Compound & Space group & Method & Transport spin polarization Pt [%] \\
\hline
RbNaPa2S5 & I4/mcm & r2SCAN+rVV10 & 91 \\